[r2SCAN] Sr2Pt4Al3Si (No. 115): N_4d(EF) of Sr in states/(eV·Sr atom) = 0.45, N_5d(EF) of Pt in states/(eV·Pt atom) = 0.29, N_3p(EF) of Al in states/(eV·Al atom) = 0.41, N_3p(EF) of Si in states/(eV·Si atom) = 0.60
[r2SCAN] Cu2Au2In (No. 12): C46 = 0.8 GPa
[r2SCAN+rVV10] PuBr3·6H2O (No. 13): density ρ = 3.62 g/cm³; vs measured: density = 3.47 g/cm³ (298 K, X-ray)
[r2SCAN] NaMgCl3 (No. 148): C15 = 3.3 GPa
[at 0 K, r2SCAN] ordered Cd0.8Zn0.2Te (No. 160): largest component of the clamped Pockels tensor = 6.93 pm/V, clamped n³r/ε in the optimal direction (ε parallel to the applied field) = 13.71 pm/V, largest n³r at constant strain = 147.1 pm/V
[AM05] MoAl (No. 123): mean density of states in a window of roughly ±0.2 eV centred on EF = 0.664 states/eV per atom, avg. Fermi velocity vF = 6.853 10⁵ m/s
[r2SCAN+rVV10] C18H4F10N2O (No. 1): Bader volume averaged over C sites = 8.5 Å^3, Bader volume averaged over H sites = 6.3 Å^3, Bader volume averaged over O sites = 14.4 Å^3, Bader volume averaged over N sites = 15.6 Å^3, Bader volume averaged over F sites = 15.3 Å^3
[r2SCAN+D3(BJ)-ATM] C16H10ZnN4S4 (No. 5), +2% biaxial (010) strain at constant perpendicular cell length: calculated band gap = 2.95 eV
[r2SCANh] Rb2HgSe (No. 225): calculated Eg^dir = 2.824 eV
[r2SCAN] PbSi5C6 (No. 21) (remark: without LO-TO splitting): highest optical phonon frequency at Γ = 837 cm-1
[r2SCAN + SOC] TeSe4 (No. 9) (remark: The undoped crystal's own electrons and holes change the coefficient by 10 μV/K or more up to 10¹⁸ per cm³ at 600 K and up to 10¹⁹ at 900 K, and the second set's often at heavier doping and lower temperature too. Those values hang on the gap, and on giving electrons and holes the same relaxation time. r2SCAN usually makes a gap too narrow. HSE06 gives these bands a gap of 1.09 eV): 600 K conductivity-to-relaxation-time ratio (undoped) = 0.010 ×10¹⁸ per Ω m s, 900 K conductivity-to-relaxation-time ratio (undoped) = 0.16 ×10¹⁸ per Ω m s
[r2SCAN+rVV10] CuVO(SeO3)2 (No. 14): rms vibrational amplitude of copper along a single axis at T = 298 K = 0.103 Å, rms vibrational amplitude of vanadium along a single axis at T = 298 K = 0.083 Å, rms vibrational amplitude of selenium along a single axis at T = 298 K = 0.085 Å, rms vibrational amplitude of oxygen along a single axis at T = 298 K = 0.106 Å
[r2SCAN+rVV10] Tc3Se4I (No. 14): volume per atom = 25.3 Å3/atom
[PBEsol] Li2HfF6 (No. 162), V_{F}^{0} defect, 27-atom cell, μi = μi(pure element): formation energy = 6.76 eV
[r2SCAN with HSE06 band edges] CaAlO(BO3) (Ccc2), Be on B's site: emission bandwidth at 300 K for electron capture by a center of charge 0 = 0.82 eV
[HSE06] AgIn2AsSe2 (No. 8): calculated band gap = 0.59 eV
[r2SCAN] ordered Hf0.75Ti0.25Ir3 (No. 123), recoil-free γ-ray resonance absorption by iridium-193: site-averaged isomer shift δIS (rel. to Ir metal) = 0.59 mm/s
[r2SCAN] Zn2Ti3O8 (C2/m): αe = 3.24, polaron binding energy for electrons = 237 meV, conduction-band polaron mass = 3.4 mₑ, valence-band Fröhlich constant = 3.49, h⁺ polaron binding energy = 262 meV, polaronic hole mass = 4.7 mₑ
[r2SCAN+rVV10] Tl2TcI4Br2 (No. 12): principal EFG component Vzz at the I site = 41.0 ×10²¹ V/m², EFG asymmetry parameter η at the I site = 0.18, modulus of the iodine nuclear quadrupole coupling e²Qq/h = 683 MHz, maximum iodine nuclear quadrupole resonance (NQR) frequency = 203 MHz, principal EFG component Vzz at the Br site = 29.0 ×10²¹ V/m², EFG asymmetry parameter η at the Br site = 0.07
[r2SCAN+rVV10] BaAg2SiTe3Se (No. 1): C44 = 14.2 GPa, C55 = 12.7 GPa, C66 = 15.9 GPa, C14 = -3.7 GPa, C15 = 8.3 GPa, C16 = -6.2 GPa
[r2SCAN] Ba5Mg3 (No. 123) (remark: metallic, and in good metals electrons carry most of the heat): B/G ratio = 1.42, longitudinal sound velocity = 2.76 km/s, transverse elastic wave velocity vt = 1.66 km/s, average elastic wave velocity vm = 1.84 km/s, Debye temperature = 150 K, minimum lattice thermal conductivity = 0.25 W/(m·K)
[r2SCAN] VMnRuGa (No. 99): CIELAB lightness L* = 79, CIELAB a* (+ red, − green) = 1, yellowness (b*) = 2, C* (CIELAB color) = 3
[r2SCAN] Cu3Zn2Ga3S8 (No. 81), (1 0 1) surface plane: surface energy γ = 0.67 J/m²
[r2SCAN+U+rVV10] pyrochroite Mn(OH)2 (P-3m1): electron effective mass in the ab plane = 0.40 mₑ, electron effective mass along c = 0.49 mₑ